| Formula | Space group | System | Functional | Binding energy per atom relative to free atoms [eV atom⁻¹] | experiment |
|---|---|---|---|---|---|
| rock-salt YN | Fm-3m | on the r2SCAN structure | RPA | 6.44 | cohesive energy 1197 kJ/mol (heats of formation) |
| C14 ScMn2 | P63/mmc, no. 194 | - | DFT (r2SCAN) | 3.63 | - |